Within PET-MAD-S 1.6 (machine-learned potential), CsFr3H4O4 (P1) is found to have a shear sound speed (polycrystalline) of 1.476 km/s and a Debye temperature from elastic constants of 181.1 K.
CaCs2O4Sn (P-1) (P-1-type ordering) was studied in SevenNet-l3i5 (machine-learned potential), where its shear sound speed (polycrystalline) equals 2.533 km/s and its Debye temperature from elastic constants equals 320.4 K.
LaRuSi2V (I-4m2) was studied in PBEsol, where its shear sound speed (polycrystalline) equals 2.490 km/s and its Debye temperature from elastic constants equals 321.8 K.
Ag2CaN2Rh2Sr3 (Fmmm) was studied in MACE-MPA-0 (machine-learned potential), where its shear sound speed (polycrystalline) equals 2.215 km/s and its Debye temperature from elastic constants equals 261.6 K.